Calculated properties

Compound & Space group & Theory & Density [g cm⁻³] & ⟨d$_{NN}$⟩ [Å] & a-axis lattice constant [Å] & Unit-cell parameter b [Å] & Unit-cell edge length c [Å] & Mean separation ⟨d⟩ between bismuth and its 4 closest neighbors [Å] \\
\hline
Bi3Sb5O4S8 & Imm2 & r²SCAN+D3(BJ) & 6.326 & 2.419 & 5.480 & 5.490 & 27.16 & 2.508 \\